Calculated properties

Within r²SCAN, ordered FeGa0.25Al0.75 (space group Pmmm) is found to have a magnetic moment of 0.00 μB/atom.
Ga2GeSb (space group P3m1) was studied in r²SCAN+rVV10, where its magnetic moment equals 0.00 μB/atom.
PbBi4S7 (space group P-3m1) was studied in r²SCAN+rVV10, where its magnetic moment equals 0.00 μB/atom.
Mn3FeN3 (space group P63/mmc) was studied in r²SCAN, where its magnetic moment equals 0.00 μB/atom.
Within r²SCAN+rVV10, RbKPt (space group Pnma) is found to have a magnetic moment of 0.00 μB/atom.
Within r²SCAN, MgInF5 (space group C2/c) is found to have a magnetic moment of 0.00 μB/atom.
Rb2CeNpO6 (space group Fm-3m) was studied in r²SCAN+U, where its magnetic moment equals 0.00 μB/atom.
Ba5Zn5Ga2 (space group C2/m) was studied in r²SCAN, where its magnetic moment equals 0.06 μB/atom.